crystal & method & remark & index of refraction at 1550 nm \\
\hline
amorphous Ge39Te33Se28 & r2SCAN with HSE06's shift & a learned potential made the glass & 3.713 \\
glassy Ge44Se35Te21 & r2SCAN with HSE06's shift & a learned potential made the glass & 3.837 \\
glassy Sb40Se60 & r2SCAN with HSE06's shift & a learned potential made the glass & 3.295 \\
amorphous As7Se93 & r2SCAN with HSE06's shift & a learned potential made the glass & 2.621 \\
glassy Sb41Ge25Te34 & r2SCAN with HSE06's shift & a learned potential made the glass & 5.610 \\
glassy Ge13As8Te72Se7 & r2SCAN with HSE06's shift & a learned potential made the glass & 4.353 \\
glassy Sb60Ge6Se34 & r2SCAN with HSE06's shift & a learned potential made the glass & 5.040 \\